Q: What does DFT-r2SCAN give for TaNb₆Zn (space group Amm2, #38)?
A: The energy above the convex hull is 53 meV atom⁻¹, the atomization energy per atom is 6.00 eV/atom, the DOS(EF) is 1.06 per eV per atom, the bare electronic specific heat coefficient γ is 20.00 mJ/(mol K²), the mass per unit volume is 9.47 g cm⁻³ and the formation energy with SOC is 0.003 eV/atom.

Q: What does r2SCAN, harmonic, at constant volume give for ScHfAs₂ (space group P4/mmm, #123)?
A: The harmonic vibrational heat capacity at 298 K calculated with r2SCAN is 93.6 J/(mol K).

Task: estimate the DFT-r2SCAN result for MgIn3 (space group Pm-3m).
Answer: energy above the convex hull 15 meV atom⁻¹, atomization energy per atom 2.30 eV/atom, DOS(EF) 0.32 per eV per atom, bare electronic specific heat coefficient γ 3.00 mJ/(mol K²) and mass per unit volume 6.30 g cm⁻³

Task: estimate the DFT-r2SCAN result for Mg₈PtSi₂ (space group C2/m, #12).
Answer: energy above the convex hull 89 meV atom⁻¹, atomization energy per atom 2.86 eV/atom, DOS(EF) 0.21 per eV per atom, bare electronic specific heat coefficient γ 5.4 mJ/(mol K²), mass per unit volume 3.49 g cm⁻³ and formation energy with SOC -0.242 eV/atom

Task: estimate the DFT-r2SCAN result for Sr₁₂Ag₆In (space group Im3̄, #204).
Answer: energy above the convex hull 39 meV atom⁻¹, atomization energy per atom 2.39 eV/atom, DOS(EF) 0.77 per eV per atom, bare electronic specific heat coefficient γ 34.6 mJ/(mol K²) and mass per unit volume 4.24 g cm⁻³

Q: What does DFT-r2SCAN give for Li₅Hg₄Pb (space group P4/mmm, #123)?
A: The energy above the convex hull is 4 meV atom⁻¹, the atomization energy per atom is 1.62 eV/atom, the DOS(EF) is 0.30 per eV per atom, the bare electronic specific heat coefficient γ is 7.1 mJ/(mol K²), the mass per unit volume is 9.22 g cm⁻³ and the formation energy with SOC is -0.397 eV/atom.

Q: What does DFT-r2SCAN give for Ti₈Mo₂Os (space group C2/m, #12)?
A: The energy above the convex hull is 26 meV atom⁻¹, the atomization energy per atom is 5.35 eV/atom, the DOS(EF) is 0.98 per eV per atom, the bare electronic specific heat coefficient γ is 25.5 mJ/(mol K²), the mass per unit volume is 7.14 g cm⁻³ and the formation energy with SOC is -0.181 eV/atom.

Task: estimate the DFT-r2SCAN result for RhCu₂Au (space group P4/mmm, #123).
Answer: energy above the convex hull 70 meV atom⁻¹, atomization energy per atom 4.13 eV/atom, DOS(EF) 0.79 per eV per atom, bare electronic specific heat coefficient γ 7.44 mJ/(mol K²), mass per unit volume 13.06 g cm⁻³ and formation energy with SOC 0.028 eV/atom

Q: What does PBEsol+DMFT give for CoMn7 (space group Fm-3m) (remark: not the ground state)?
A: The electronic specific-heat coefficient γ is 54.288 mJ/(mol K²).

Task: estimate the DFT-r2SCAN result for CoNiRh (space group I4mm, #107).
Answer: energy above the convex hull 45 meV atom⁻¹, atomization energy per atom 4.91 eV/atom, DOS(EF) 0.69 per eV per atom, bare electronic specific heat coefficient γ 4.89 mJ/(mol K²) and mass per unit volume 10.22 g cm⁻³

Q: What does PBEsol+DMFT give for VWAs₈ (space group C2, #5)?
A: The electronic specific-heat coefficient γ is 8.41 mJ/(mol K²).

Q: What does DFT-r2SCAN give for Pd₅Pt₄ (space group I4/mmm, #139)?
A: The energy above the convex hull is 52 meV atom⁻¹, the atomization energy per atom is 4.79 eV/atom, the DOS(EF) is 1.41 per eV per atom, the bare electronic specific heat coefficient γ is 29.88 mJ/(mol K²), the mass per unit volume is 15.91 g cm⁻³ and the formation energy with SOC is 0.013 eV/atom.

Q: What does PBEsol+DMFT give for FeSn₂ (space group I4/mcm, #140) (ε_biax = -1.6% in the (001) plane)?
A: The electronic specific-heat coefficient γ is 39.30 mJ/(mol K²).

Task: estimate the DFT-r2SCAN result for GdRhPt (space group Imma, #74).
Answer: energy above the convex hull 1 meV atom⁻¹, atomization energy per atom 6.00 eV/atom, DOS(EF) 0.76 per eV per atom, bare electronic specific heat coefficient γ 5.40 mJ/(mol K²), mass per unit volume 13.79 g cm⁻³ and formation energy with SOC -0.955 eV/atom

Q: What does DFT-r2SCAN give for spinel CuIn₅S₈?
A: The Cv(50 K) is 95 J/(mol K), the Cv(100 K) is 199 J/(mol K), the Cv(200 K) is 293 J/(mol K), the Cv(298 K) is 322 J/(mol K), the Cv(600 K) is 342 J/(mol K) and the Cv(1000 K) is 347 J/(mol K).

Task: estimate the DFT-r2SCAN result for Sr₂Hf₃O₈ (space group C2/m, #12).
Answer: Cv(50 K) 49 J/(mol K), Cv(100 K) 116 J/(mol K), Cv(200 K) 208 J/(mol K), Cv(298 K) 257 J/(mol K), Cv(600 K) 304 J/(mol K) and Cv(1000 K) 317 J/(mol K)

Q: What does r2SCAN+rVV10, quasi-harmonic to first order, at constant pressure, with the electrons' part, if any give for MoS₂ (space group P6₃/mmc, #194) (remark: relaxed again to a volume 9% larger than its try's)?
A: The r2SCAN-calculated heat capacity Cp at 300 K is 62.7 J/(mol K).
When it is measured, the heat capacity is 15.2 cal/(mol K) (298 K).

Task: estimate the DFT-r2SCAN result for pure Ni₂In₃.
Answer: relative formation volume ΔVf/V_elements -11.9 %, enthalpy of formation from the elements -107.5 kJ/mol and decomposition energy (compound minus competing phases) -10.0 kJ/mol

Q: What does PBEsol+DMFT give for VAu (space group P4/mmm, #123)?
A: The electronic specific-heat coefficient γ is 11.416 mJ/(mol K²).

Q: What does DFT-r2SCAN give for Hf4AgAuN2 (space group Amm2)?
A: The energy above the convex hull is 36 meV atom⁻¹, the atomization energy per atom is 6.31 eV/atom, the DOS(EF) is 0.27 per eV per atom, the bare electronic specific heat coefficient γ is 5.12 mJ/(mol K²), the mass per unit volume is 13.99 g cm⁻³ and the formation energy with SOC is -1.154 eV/atom.

Q: What does r2SCAN+U give for La2FeAlO6 (space group R-3)?
A: The Cv(50 K) is 31 J/(mol K), the Cv(100 K) is 82 J/(mol K), the Cv(200 K) is 157 J/(mol K), the Cv(298 K) is 195 J/(mol K), the Cv(600 K) is 233 J/(mol K) and the Cv(1000 K) is 243 J/(mol K).

Q: What does DFT-r2SCAN give for Ca₂Pt₃Al₅ (space group Cmc2₁, #36)?
A: The energy above the convex hull is 66 meV atom⁻¹, the atomization energy per atom is 4.84 eV/atom, the DOS(EF) is 0.43 per eV per atom, the bare electronic specific heat coefficient γ is 10.2 mJ/(mol K²), the mass per unit volume is 7.29 g cm⁻³ and the formation energy with SOC is -0.918 eV/atom.

Q: What does PBEsol+DMFT give for Sr₂Fe₂As₂N (space group C2/m, #12)?
A: The electronic specific-heat coefficient γ is 15.344 mJ/(mol K²).

Task: estimate the DFT-r2SCAN result for Cd₅ZnO₆ (space group C2/m, #12).
Answer: vibrational entropy S_vib at T = 50 K 29 J/(mol K), vibrational entropy S_vib at T = 100 K 101 J/(mol K), vibrational entropy S_vib at T = 200 K 235 J/(mol K), vibrational entropy S_vib at T = 298 K 335 J/(mol K), vibrational entropy S_vib at T = 600 K 530 J/(mol K) and vibrational entropy S_vib at T = 1000 K 680 J/(mol K)